DFT results

YLuInF7 (space group Amm2); r²SCAN+rVV10; energy of formation: -3.9 eV/atom
AlBa2Si (space group Amm2, no. 38); r2SCAN; energy of formation: -0.4 eV/atom
AlCuCoHf (space group P-3m1, no. 164); r2SCAN; energy of formation: -0.4 eV/atom
BeGeP2 (space group I-42d, no. 122); HSE06+D3; energy of formation: -0.3 eV/atom
Hf3Sc5Mg4N12 (space group C2/m, no. 12); r2SCAN; energy of formation: -1.7 eV/atom
CeLi3S3 (space group R-3, no. 148); r2SCAN; energy of formation: -1.8 eV/atom
In2AlGaNAs3 (space group Pmm2, no. 25); PET-OMAD-S (machine-learned potential); energy of formation: -0.1 eV/atom
GaInMnS4 (space group R3m, no. 160); r²SCAN+rVV10; energy of formation: -0.8 eV/atom
Sn2Hf (space group P6/mmm, no. 191); r²SCAN+rVV10; energy of formation: 0.0 eV/atom
Ni7CoB4 (space group Amm2, no. 38); SOGGA (remark: doubtful: it includes the strain energy of another functional's geometry); energy of formation: -0.4 eV/atom
TlCr5Se8 (space group C2/m); r²SCAN+D4; energy of formation: -0.9 eV/atom
LiGaUBr6 (space group P-31c); r²SCAN+U; energy of formation: -1.4 eV/atom